Simulation summary

Compound; Symmetry; System; Method; Result
calcite-type AlBO3; R-3c; -; r2SCAN+rVV10; "crystal density 3.62 g cm⁻³; energy above the convex hull of competing phases -21 meV/atom; energy of cohesion 6.73 eV/atom"
Ti4Se5; P-1; spin-paired calculation; r²SCAN; "crystal density 5.65 g cm⁻³; energy of cohesion 4.69 eV/atom; D(EF) 0.658 per eV per atom"
Ag2Te4IBr; C2; -; r2SCAN+rVV10; "crystal density 5.75 g cm⁻³; energy above the convex hull of competing phases 45 meV/atom; energy of cohesion 2.55 eV/atom"
hexagonal antiperovskite Ba3SbN; -; -; r2SCAN+rVV10; "crystal density 5.59 g cm⁻³; energy above the convex hull of competing phases -147 meV/atom; energy of cohesion 3.99 eV/atom"
α-V3S; -; -; r2SCAN+rVV10; "crystal density 6.19 g cm⁻³; energy above the convex hull of competing phases 22 meV/atom; energy of cohesion 5.12 eV/atom; D(EF) 0.75 per eV per atom"
SrCdSbH; P4/nmm; -; r²SCAN; "crystal density 5.73 g cm⁻³; energy above the convex hull of competing phases -2 meV/atom"
KMnGe; P4/nmm; -; r²SCAN; "crystal density 3.51 g cm⁻³; energy of cohesion 2.84 eV/atom; D(EF) 0.281 per eV per atom"
Al3V3O8; R-3m; -; r2SCAN+U; crystal density 4.37 g cm⁻³